{"compound": "chalcostibite CuSbS2", "method": "BEEF-vdW", "cell volume V (16 atoms) [Å³]": 352.4}
{"compound": "InTaNi2", "space_group": "P4/mmm", "method": "PET-OMat-S (machine-learned potential)", "cell volume V [Å³]": 61.70, "number of atoms in the cell": 4}
{"compound": "Rb2LaCeO4", "space_group": "P2/m", "method": "r²SCAN+U", "cell volume V [Å³]": 155.8, "number of formula units Z": 1}
{"compound": "zircon-type HfSiO4", "method": "PET-MAD-S 1.6 (machine-learned potential)", "cell volume V [Å³]": 258.8, "number of atoms in the cell": 24}